Q: What does DFT-r2SCAN give for tetragonal YFe8Al4 (I4/mmm, #139)?
A: The ρ is 5.87 g/cc, the energy relative to the most stable decomposition products is 80 meV per atom, the cohesive energy Ec is 4.47 eV/atom and the D(EF) is 0.60 per eV per atom.

Task: estimate the r²SCAN+rVV10 result for rhombohedral CsRb2TlRe4Te8Se2 (R3, #146).
Answer: ρ 6.43 g/cc and cohesive energy Ec 3.94 eV/atom

Task: estimate the r²SCAN+rVV10 result for triclinic Mn2Au3Sb3 (P-1, #2).
Answer: ρ 10.12 g/cc, energy relative to the most stable decomposition products 40 meV per atom, cohesive energy Ec 3.50 eV/atom and D(EF) 0.27 per eV per atom

Task: estimate the DFT-r2SCAN result for triclinic Y4Hf2ZrO12 (P1, #1).
Answer: ρ 6.628 g/cc, average nearest-neighbor distance ⟨dNN⟩ 2.107 angstrom, a 6.299 angstrom, cell parameter along the b axis 6.344 angstrom, c 6.534 angstrom and Zr–neighbour distance averaged over the 6 closest atoms 2.123 angstrom